DFT results

When tetragonal Pd2ThSi2 in I4/mmm is calculated with PBEsol + SOC, the plasma energy is 4.8 eV, the root mean square Fermi speed is 0.58 ×10⁶ m/s, the states of both spins at Fermi level is 0.45 per eV per atom, the electron phonon coupling lambda is 0.37, the transport electron phonon coupling is 0.37 and the phonon energy below which half of the transport coupling lies is 12 meV.
We ran DFT-r2SCAN on monoclinic Al3Dy2Si2 in C2/m and found that its plasma energy is 4.3 eV, its root mean square Fermi speed is 0.72 ×10⁶ m/s, its states of both spins at Fermi level is 0.27 per eV per atom, its electron phonon coupling lambda is 0.28, its transport electron phonon coupling is 0.27 and its phonon energy below which half of the transport coupling lies is 24 meV.
When orthorhombic AgCu7 in Pmmm is calculated with DFT-r2SCAN, the plasma energy is 8.6 eV, the root mean square Fermi speed is 1.10 ×10⁶ m/s, the states of both spins at Fermi level is 0.28 per eV per atom, the electron phonon coupling lambda is 0.13, the transport electron phonon coupling is 0.14 and the phonon energy below which half of the transport coupling lies is 17 meV.
When hexagonal Re3N in P-6m2 is calculated with DFT-r2SCAN, the plasma energy is 6.3 eV, the root mean square Fermi speed is 0.66 ×10⁶ m/s, the states of both spins at Fermi level is 0.41 per eV per atom, the electron phonon coupling lambda is 0.49, the transport electron phonon coupling is 0.53 and the phonon energy below which half of the transport coupling lies is 22 meV.